[r2SCAN with spin–orbit coupling] tetragonal MgHg3Te4 (I-42m), n-type carriers (remark: The undoped crystal's own electrons and holes change the coefficient by 10 μV/K or more up to 10¹⁸ per cm³ at 600 K and up to 10¹⁸ at 900 K, and the second set's often at heavier doping and lower temperature too. Those values hang on the gap, and on giving electrons and holes the same relaxation time. r2SCAN usually makes a gap too narrow. HSE06 gives these bands a gap of 0.54 eV): highest power factor normalised by the relaxation time at 600 K with a Seebeck coefficient of magnitude no less than 100 microvolts per K = 1.9 ×10¹⁰ W/(m K² s), highest power factor normalised by the relaxation time at 900 K with a Seebeck coefficient of magnitude no less than 100 microvolts per K = 4.0 ×10¹⁰ W/(m K² s)
[r²SCAN] trigonal CdZnO2 (P3m1): rms vibrational amplitude of cadmium along a single axis at T = 0 K = 0.043 Å, rms vibrational amplitude of zinc along a single axis at T = 0 K = 0.044 Å, rms vibrational amplitude of oxygen along a single axis at T = 0 K = 0.057 Å
[GGA-PBEsol] tetragonal Cs4H3F (I4/mmm): min. optical phonon freq. at Γ (imag. as negative) = 35.56 cm-1
[r²SCAN] Ca4Ti4GeSi3O20 (P1): m*_DOS (electrons) = 2.7 m₀, conduction band effective density of states N_c at 300 K = 1.1e+20 cm⁻³, energy separation to the next conduction band = 0.06 eV, m_h = 3.7 m₀, hole DOS mass m_dh = 6.2 m₀, effective density of states for holes at T = 300 K = 3.9e+20 cm⁻³